Computed values

| Crystal | Space group | Theory | Remark | Result |
|---|---|---|---|---|
| triclinic C6H13Cl2NO | P-1, no. 2 | r2SCAN+rVV10 | - | C11 29.7 GPa; C12 5.7 GPa; C13 8.2 GPa; C22 20.2 GPa; C23 8.7 GPa; C33 26.0 GPa |
| IrSiS | P21 | r2SCAN | - | C44 94.8 GPa; C55 101 GPa; C66 108 GPa; C15 21.2 GPa; C25 -19.6 GPa; C35 -24.2 GPa |
| monoclinic BaNiGa | C2/m, no. 12 | r2SCAN+rVV10 | - | C11 71.1 GPa; C12 44.9 GPa; C13 10.9 GPa; C22 81.1 GPa; C23 6.2 GPa; C33 9.2 GPa |
| monoclinic C13H16BNO2 | C2/c, no. 15 | r2SCAN+rVV10 | - | C44 2.8 GPa; C55 3.7 GPa; C66 1.3 GPa; C15 -0.5 GPa; C25 2.4 GPa; C35 -2.3 GPa |
| SrCa2Au | Pnma | r2SCAN | elastically unstable | C11 47.5 GPa; C12 23.2 GPa; C13 20.6 GPa; C22 21.0 GPa; C23 11.7 GPa; C33 31.9 GPa |
| monoclinic Rb2GeSe3 | C2/m, no. 12 | r2SCAN+rVV10 | elastically unstable | C44 1.0 GPa; C55 9.9 GPa; C66 1.9 GPa; C15 5.2 GPa; C25 0.2 GPa; C35 -1.4 GPa |
| CaYAg4 | Cmmm | r2SCAN | - | C44 28.8 GPa; C55 13.6 GPa; C66 29.1 GPa |
| ScZrAu2Zn2 | P-3m1 | r2SCAN | - | C11 228 GPa; C12 92.7 GPa; C13 80.5 GPa; C33 116 GPa; C44 24.6 GPa; C14 1.7 GPa |
| monoclinic HfTi4Ir | C2/m, no. 12 | r2SCAN | - | C46 9.9 GPa |
| monoclinic La4SiBiSe2 | P2/m, no. 10 | r2SCAN+rVV10 | - | C44 51.5 GPa; C55 50.0 GPa; C66 38.4 GPa; C15 -21.2 GPa; C25 18.5 GPa; C35 0.6 GPa |
| cubic Ca6In2O | Fm-3m, no. 225 | r2SCAN | - | C11 39.6 GPa; C12 35.5 GPa; C44 33.8 GPa |
| tetragonal V2H | I4_1/amd, no. 141 | r2SCAN | elastically unstable | C11 308 GPa; C12 168 GPa; C13 123 GPa; C33 398 GPa; C44 55.1 GPa; C66 -6.2 GPa |
| triclinic C6H12CoN8O8 | P-1, no. 2 | r2SCAN+rVV10 | - | C44 10.6 GPa; C55 10.0 GPa; C66 7.9 GPa; C14 4.0 GPa; C15 4.5 GPa; C16 -0.9 GPa |
| monoclinic Ba3In3Ga | C2/m, no. 12 | r2SCAN | - | C44 28.1 GPa; C55 17.7 GPa; C66 7.6 GPa; C15 -1.9 GPa; C25 4.3 GPa; C35 -1.3 GPa |
| orthorhombic Hf3InN | Cmcm, no. 63 | r2SCAN | - | C44 83.7 GPa; C55 106 GPa; C66 110 GPa |
| hexagonal CeNiGa | P-62m, no. 189 | r2SCAN | - | C11 143 GPa; C12 50.9 GPa; C13 98.4 GPa; C33 169 GPa; C44 53.1 GPa |
| trigonal BaRuTeO6 | P312, no. 149 | r2SCAN | - | C11 207 GPa; C12 112 GPa; C13 53.0 GPa; C33 108 GPa; C44 33.7 GPa; C15 -15.2 GPa |
| monoclinic CaAgAu | C2/m, no. 12 | r2SCAN | - | C44 22.5 GPa; C55 25.1 GPa; C66 15.9 GPa; C15 7.4 GPa; C25 20.8 GPa; C35 -0.7 GPa |
| tetragonal Mg2MnRh5B2 | P4/mbm, no. 127 | r2SCAN | - | C11 269 GPa; C12 141 GPa; C13 111 GPa; C33 370 GPa; C44 92.3 GPa; C66 83.1 GPa |
| monoclinic Zn2AlAsO6 | C2/c, no. 15 | r2SCAN | - | C11 263 GPa; C12 121 GPa; C13 112 GPa; C22 339 GPa; C23 131 GPa; C33 319 GPa |
| trigonal AgRuTeO6 | P-31c, no. 163 | r2SCAN | - | C11 236 GPa; C12 125 GPa; C13 42.8 GPa; C33 67.0 GPa; C44 14.5 GPa; C15 -0.3 GPa |
| triclinic Cu3MnV4O14 | P1, no. 1 | r2SCAN+U | - | C24 -16.3 GPa; C25 1.7 GPa; C26 -22.5 GPa; C34 -27.1 GPa; C35 -24.0 GPa; C36 -19.1 GPa |
| orthorhombic Ba3SbP | Cmmm, no. 65 | r2SCAN+rVV10 | - | C44 12.7 GPa; C55 7.0 GPa; C66 10.8 GPa |
| hexagonal Zr2MnNi3 | P6_3/mmc, no. 194 | r2SCAN | - | C11 270 GPa; C12 78.9 GPa; C13 102 GPa; C33 272 GPa; C44 48.5 GPa |
| rhombohedral Zr2AsSe2 | R-3m, no. 166 | r2SCAN+rVV10 | - | C11 140 GPa; C12 36.3 GPa; C13 18.2 GPa; C33 57.7 GPa; C44 16.2 GPa; C14 -6.1 GPa |
| orthorhombic CrSnO(BO3) | Pnma, no. 62 | r2SCAN+U | - | C11 109 GPa; C12 60.0 GPa; C13 76.3 GPa; C22 226 GPa; C23 82.2 GPa; C33 136 GPa |
| tetragonal La2Rh4PdSb3 | P-4m2, no. 115 | r2SCAN | - | C11 157 GPa; C12 95.3 GPa; C13 123 GPa; C33 163 GPa; C44 41.3 GPa; C66 35.2 GPa |
| Sm2Pd2Cd | P4/mbm | r2SCAN | - | C11 113 GPa; C12 68.0 GPa; C13 70.3 GPa; C33 113 GPa; C44 36.3 GPa; C66 36.8 GPa |
| orthorhombic KAuS5 | Ibam, no. 72 | r2SCAN | - | C44 4.8 GPa; C55 9.2 GPa; C66 6.7 GPa |
| U3Pd3Sb4 | I-43d | r2SCAN | - | C11 152 GPa; C12 66.0 GPa; C44 45.8 GPa |
| orthorhombic ZrAuB | Cmcm, no. 63 | r2SCAN | - | C11 281 GPa; C12 150 GPa; C13 135 GPa; C22 262 GPa; C23 127 GPa; C33 338 GPa |
| monoclinic SrCa6Ag2 | C2/m, no. 12 | r2SCAN | - | C11 32.3 GPa; C12 18.1 GPa; C13 14.7 GPa; C22 32.5 GPa; C23 19.3 GPa; C33 25.2 GPa |